Calculated properties

FeMn5 [P1]
functional: PBEsol
cell volume V: 61.33 Å³
number of formula units Z: 1
volume per atom: 10.22 Å³

B4PAs2Sb [Pmm2]
functional: PBEsol+D3(BJ)
cell volume V (8 atoms): 109.6 Å³